First-principles data

Compound	Space group	expt.	Method	Result
rhombohedral In2Pd3Se2	R-3m	-	r²SCAN	shear elastic modulus 22.6 GPa; elastic modulus (E) 61.7 GPa; Poisson's ratio ν 0.36; density ρ 8.45 g/cm^3; hydrostatic bulk modulus 74.5 GPa; A^U 1.4
Zr3CSbN	P-3m1	-	r²SCAN	shear elastic modulus 59.7 GPa; elastic modulus (E) 160 GPa; Poisson's ratio ν 0.34; density ρ 7.34 g/cm^3; hydrostatic bulk modulus 165 GPa; A^U 1.1
tetragonal Rh5Sc2P2	P4/mmm	-	r²SCAN	shear elastic modulus 92.0 GPa; elastic modulus (E) 237 GPa; Poisson's ratio ν 0.29; density ρ 8.27 g/cm^3; hydrostatic bulk modulus 189 GPa; A^U 0.08
Ni3IrGa4	I4/mmm	-	r²SCAN	shear elastic modulus 53.6 GPa; elastic modulus (E) 147 GPa; Poisson's ratio ν 0.37; density ρ 10.7 g/cm^3; hydrostatic bulk modulus 187 GPa; A^U 2.3
orthorhombic Er2BaS4	Pnma	-	r²SCAN	shear elastic modulus 37.0 GPa; elastic modulus (E) 93.8 GPa; Poisson's ratio ν 0.27; density ρ 5.65 g/cm^3; hydrostatic bulk modulus 66.9 GPa; A^U 0.08
orthorhombic Al5CuPtSr	Imm2	-	r²SCAN	shear elastic modulus 58.6 GPa; elastic modulus (E) 144 GPa; Poisson's ratio ν 0.23; density ρ 5.43 g/cm^3; hydrostatic bulk modulus 87.0 GPa; A^U 0.08
triclinic C8H12F6N4O6S2Zn	P-1	-	r2SCAN+rVV10	shear elastic modulus 5.1 GPa; elastic modulus (E) 13.2 GPa; Poisson's ratio ν 0.31; density ρ 2.01 g/cm^3; hydrostatic bulk modulus 9.9 GPa; A^U 2.7
tetragonal Bi2Pt7PdP2	I4/mmm	-	r²SCAN	shear elastic modulus 46.6 GPa; elastic modulus (E) 127 GPa; Poisson's ratio ν 0.36; density ρ 14.4 g/cm^3; hydrostatic bulk modulus 153 GPa; A^U 0.87
MgNi4O5(O2)2	P2/c	-	r2SCAN+U	shear elastic modulus 27 GPa; elastic modulus (E) 72 GPa
A15 PtMo3	Pm-3n	-	r²SCAN	shear elastic modulus 86.0 GPa; elastic modulus (E) 234 GPa; Poisson's ratio ν 0.36; density ρ 13 g/cm^3; hydrostatic bulk modulus 283 GPa; A^U 2.0
monoclinic RuY3Ge3	C2/m	-	r²SCAN	shear elastic modulus 61 GPa; elastic modulus (E) 151 GPa
Rb2W2O7	P21/c	-	r²SCAN	shear elastic modulus 32.5 GPa; elastic modulus (E) 81.6 GPa; Poisson's ratio ν 0.26; density ρ 6.34 g/cm^3; hydrostatic bulk modulus 47.9 GPa; A^U 1.3
tetragonal InCu2Y3	P4/mmm	-	r²SCAN	shear elastic modulus 34.3 GPa; elastic modulus (E) 88.4 GPa; Poisson's ratio ν 0.29; density ρ 6.20 g/cm^3; hydrostatic bulk modulus 69.8 GPa; A^U 0.25
tetragonal Mo4Sc	I4/m	-	r²SCAN	shear elastic modulus 73.1 GPa; elastic modulus (E) 195 GPa; Poisson's ratio ν 0.33; density ρ 8.67 g/cm^3; hydrostatic bulk modulus 196 GPa; A^U 0.43
tetragonal Ta4GeB	P4/mcc	-	r²SCAN	shear elastic modulus 148 GPa; elastic modulus (E) 365 GPa; Poisson's ratio ν 0.24; density ρ 14.8 g/cm^3; hydrostatic bulk modulus 232 GPa; A^U 0.09
triclinic GeSi15	P1	-	r²SCAN	shear elastic modulus 68.0 GPa; elastic modulus (E) 165 GPa; Poisson's ratio ν 0.21; density ρ 2.52 g/cm^3; hydrostatic bulk modulus 95.4 GPa; A^U 0.22
tetragonal InMn2CuSe4	I-42m	-	r2SCAN+rVV10	shear elastic modulus 17.9 GPa; elastic modulus (E) 48.7 GPa; Poisson's ratio ν 0.36; density ρ 5.16 g/cm^3; hydrostatic bulk modulus 58.9 GPa; A^U 0.89
orthorhombic KF·2H2O	Pmc21	density = 1.671 g/cm³ (orthorhombic)	r2SCAN+rVV10	shear elastic modulus 7.8 GPa; elastic modulus (E) 21.4 GPa; Poisson's ratio ν 0.36; density ρ 1.75 g/cm^3; hydrostatic bulk modulus 26.2 GPa; A^U 0.82
orthorhombic RuTbGe	Pnma	-	r²SCAN	shear elastic modulus 51.7 GPa; elastic modulus (E) 137 GPa; Poisson's ratio ν 0.33; density ρ 9.86 g/cm^3; hydrostatic bulk modulus 132 GPa; A^U 0.36
tetragonal FeCaPN	P4/nmm	-	r²SCAN	shear elastic modulus 81.6 GPa; elastic modulus (E) 204 GPa; Poisson's ratio ν 0.25; density ρ 4.35 g/cm^3; hydrostatic bulk modulus 136 GPa; A^U 0.11
rhombohedral AuPt3Sb8	R-3	-	r²SCAN	shear elastic modulus 55.2 GPa; elastic modulus (E) 141 GPa; Poisson's ratio ν 0.28; density ρ 10.3 g/cm^3; hydrostatic bulk modulus 106 GPa; A^U 0.40
CuAl7Ti8N16	P-1	-	r²SCAN	shear elastic modulus 183 GPa; elastic modulus (E) 447 GPa
orthorhombic MgCa2S3	Immm	-	r²SCAN	shear elastic modulus 44.3 GPa; elastic modulus (E) 109 GPa; Poisson's ratio ν 0.22; density ρ 2.61 g/cm^3; hydrostatic bulk modulus 65.7 GPa; A^U 0.07
monoclinic BiK3O	C2/m	-	r2SCAN+rVV10	shear elastic modulus 6 GPa; elastic modulus (E) 16 GPa